Simulation summary

beta-GaAlO3 by r2SCAN meta-GGA => slope of Eg(T) at room temperature from lattice expansion alone -0.12 meV/K, lattice expansion contribution to the zero-point renormalization of the band gap -69 meV, thermal expansion contribution to the band gap renormalization at room temperature (including zero-point expansion) -85 meV
Na2HgMnI6 (space group R3) by r2SCAN+U+rVV10 => zz component of the Mn electric-field-gradient tensor in its principal axis system -0.181 ×10²¹ V/m², Mn quadrupolar asymmetry parameter ηQ 0.00, Mn quadrupolar coupling constant CQ (absolute value) 1.44 MHz, Mn NQR frequency ν_NQR (highest line) 0.433 MHz